Calculated properties

* GeSi<sub>2</sub>Te<sub>6</sub> (space group C2/c, no. 15): r²SCAN+rVV10 elastic shear modulus 13 GPa, modulus of elasticity 32 GPa
* As<sub>2</sub>Te<sub>5</sub> (space group C2/m, no. 12), 300 K: r²SCAN+rVV10 (remark: metallic, and in good metals electrons carry most of the heat; the lattice part leaves out scattering by electrons, so may be too high) phononic part of the thermal conductivity for heat flow along the crystallographic a axis 0.79 W/(m K), lattice thermal conductivity along the b axis 2.9 W/(m K), c-axis lattice thermal conductivity 0.71 W/(m K)
* Nb2Si (space group I4/mcm): r2SCAN meta-GGA temperature coefficient of resistance (TCR) at 300 K 0.37 % per K, specific electrical resistance at 77 K 6.0 uOhm cm, 8 nm wire resistivity at 300 K along the best of three axes 41 uOhm cm, electronic mean free path λ at T = 300 K weighted by contribution to the current 4.5 nm, Drude scattering time τ at 300 K 10 fs, Wiedemann–Franz electronic thermal conductivity at 300 K 17 W/(m K)
* (0001)-oriented Bi<sub>2</sub>InRh<sub>3</sub> surface (space group P-6c2, no. 188): r²SCAN+rVV10 electron work function 4.24 eV
* RbAuBr4 (space group P21/c), F on Br's site, site 4e at 0.11 0.01 0.38: r²SCAN+rVV10 with HSE06 band edges donor level (0/+) above E<sub>v</sub> 0.41 eV, donor level (0/+) below E<sub>c</sub> 2.02 eV
* SnZn<sub>3</sub>Rh<sub>4</sub> (space group Im-3m, no. 229): r2SCAN meta-GGA elastic shear modulus 88 GPa, modulus of elasticity 229 GPa
* ScZnCuSe<sub>3</sub> (space group Cm, no. 8): HSE06 hybrid DFT calculated direct band gap 2.255 eV
* Bi<sub>4</sub>KF<sub>13</sub> (space group I-4, no. 82), native F interstitial (F<sub>i</sub>), under the most favorable growth conditions for the defect: r²SCAN with HSE06 band edges formation energy E<sub>f</sub> of the defect with charge 0 for a Fermi level at the top of the valence band 0.64 eV, formation energy E<sub>f</sub> of the defect with charge -1 for a Fermi level at the top of the valence band 2.80 eV